DFT results

Calculations on Al$_3$B$_2$P$_5$ (R3m, #160) with DFT-HSE06 yield a mean electron effective mass of 0.35 electron masses. Calculations on RbOH (Cmc2$_1$, #36) with DFT-r2SCAN yield a mean electron effective mass of 0.42 electron masses. With r2SCAN+rVV10, we obtain for C$_3$H$_{10}$N$_2$O$_2$ (Pna2$_1$, #33) a mean electron effective mass of 1.40 electron masses. With DFT-r2SCAN, we obtain for RaNpO3 (Imma) a mean electron effective mass of 4.00 electron masses. With DFT-r2SCAN, we obtain for IrSi$_3$P$_2$ (P1, #1) a mean electron effective mass of 0.33 electron masses. Calculations on CSe2 (Pbcn) with vdW-DF3-opt2 (remark: doubtful) yield a mean electron effective mass of 1.45 electron masses. With rev-vdW-DF2, we obtain for C$_6$H$_5$NO$_3$ (P2$_1$/m, #11) (at 4 GPa) a mean electron effective mass of 1.60 electron masses. Calculations on B2 RbCl with r2SCAN+rVV10 yield a mean electron effective mass of 0.38 electron masses. In the lab, RbCl (Fm-3m) shows an electron mass of 1 m_e (polaron mass, low magnetic field, approximate, cyclotron resonance).